First-principles data

cadmium manganese bromide (CdMnBr4) (space group R-3m, No. 166)
functional: r2SCAN+SOC
magnetic anisotropy constant K: -0.084 MJ/m³
magnetic anisotropy energy (MAE): -0.087 meV per magnetic atom
spin part of the magnetisation: 0.35 T

scandium zirconium manganese arsenide (Sc3Zr3MnAs2) (space group P-62m, No. 189)
functional: r2SCAN+SOC
magnetic anisotropy constant K: 0.015 MJ/m³
magnetic anisotropy energy (MAE): 0.017 meV per magnetic atom

chromium hafnium titanium oxide (CrHfTiO6) (space group P42nm, No. 102)
functional: r2SCAN+SOC
magnetic anisotropy constant K: 0.099 MJ/m³
magnetic anisotropy energy (MAE): 0.060 meV per magnetic atom
μ₀H_K: 1.0 T
magnetic hardness parameter κ: 1.47
theoretical maximum energy product: 11 kJ/m³
spin part of the magnetisation: 0.24 T

Mn3Au5 intermetallic (space group P4/mmm, No. 123)
functional: r2SCAN+SOC
magnetic anisotropy constant K: -5.55 MJ/m³
magnetic anisotropy energy (MAE): -1.5 meV per magnetic atom

NbCoIr2 intermetallic (space group Amm2, No. 38)
functional: r2SCAN+SOC
magnetic anisotropy constant K: 1.88 MJ/m³
magnetic anisotropy energy (MAE): 0.66 meV per magnetic atom

Mn1 O8 S2 Sr1 (space group R-3, No. 148)
functional: r2SCAN+SOC
magnetic anisotropy constant K: -0.056 MJ/m³
magnetic anisotropy energy (MAE): -0.051 meV per magnetic atom
spin part of the magnetisation: 0.40 T

C14H14MnN10 (space group P21/c, No. 14)
functional: r2SCAN+SOC
magnetic anisotropy constant K: 0.0080 MJ/m³
magnetic anisotropy energy (MAE): 0.020 meV per magnetic atom

potassium copper manganese telluride (K2Cu2MnTe4) (space group C2/m, No. 12)
functional: r2SCAN+SOC
magnetic anisotropy constant K: 2.44 MJ/m³
magnetic anisotropy energy (MAE): 3.7 meV per magnetic atom
spin part of the magnetisation: 0.18 T

Fe4ZnAl intermetallic (space group Cmcm, No. 63)
functional: r2SCAN+SOC
magnetic anisotropy constant K: 0.39 MJ/m³
magnetic anisotropy energy (MAE): 0.045 meV per magnetic atom
μ₀H_K: 0.61 T
magnetic hardness parameter κ: 0.44
theoretical maximum energy product: 474 kJ/m³
spin part of the magnetisation: 1.58 T

strontium iron boride (SrFe2B6) (space group Immm, No. 71)
functional: r2SCAN+SOC
magnetic anisotropy constant K: 0.44 MJ/m³
magnetic anisotropy energy (MAE): 0.12 meV per magnetic atom

Hf4Co3Ni intermetallic (space group R-3m, No. 166)
functional: r2SCAN+SOC
magnetic anisotropy constant K: 0.77 MJ/m³
magnetic anisotropy energy (MAE): 0.15 meV per magnetic atom
spin part of the magnetisation: 0.17 T

iron cobalt phosphide (FeCoP) (space group P-62m, No. 189)
functional: r2SCAN+SOC
magnetic anisotropy constant K: -0.83 MJ/m³
magnetic anisotropy energy (MAE): -0.083 meV per magnetic atom
spin part of the magnetisation: 0.76 T